Calculated properties

Y3Co2Sn4 intermetallic [C2/m] by r²SCAN -> electronic density of states at the Fermi level N(EF) 0.46 per eV per atom
BaAu4Sn12 [Im-3] by r²SCAN -> L* value 85, color coordinate a* 0.00, CIELAB b* 2, CIELAB chroma C* 2
calcium palladium silicide (CaPdSi3) [I4mm] by r²SCAN -> 3d-projected local density of states at the Fermi level per eV per calcium atom 0.16, 4d-projected local density of states at the Fermi level per eV per palladium atom 0.16, 3p-projected local density of states at the Fermi level per eV per silicon atom 0.28
TaNiCu intermetallic [P-6m2] by r²SCAN -> mean Bader effective charge QB of Ta 1.03 e, mean Bader effective charge QB of Ni -0.60 e, mean Bader effective charge QB of Cu -0.43 e
F6 Fe1 K1 Na1 Rb1 [F-43m] by r2SCAN+U -> V/N 14.7 Å³ per atom
zirconium palladium arsenide (ZrPd5As) [P4/mmm] by PET-OMat-S (machine-learned potential) (remark: without LO-TO splitting) -> top zone-centre optical mode 215 1/cm
LiAg3 intermetallic [P63/mmc] by r²SCAN -> formation energy -0.11 eV/atom
magnesium zinc oxide (MgZn4O5) [P3m1] by derived from AMSET without the carriers' screening of phonons (r2SCAN's bands fitted to HSE06's, with spin-orbit coupling), and from the phonons' Boltzmann equation (r2SCAN) -> peak p-type ZT at 900 K with the lattice thermal conductivity scaled from 300 K 0.040